r2SCAN gives CsNa<sub>3</sub>P<sub>4</sub>O<sub>12</sub>·4H<sub>2</sub>O (space group Imm2) a largest longitudinal e of 0.27 C/m², a largest longitudinal d of 5.9 pC/N, a largest shear d of 9.4 pC/N, a size of hydrostatic d of 5.7 pC/N, a largest longitudinal g of 136 mV m/N and a largest thickness coupling k2 of 3.5 %.

r2SCAN gives the (011) surface of K2Ca(SO4)2·H2O (space group P21/m) (ending in H (out of H2O) over O, OH (out of H2O) and O) a filled surface states above valence top of 0.14 eV and a tensile surface stress averaged over directions of 0.3 N/m.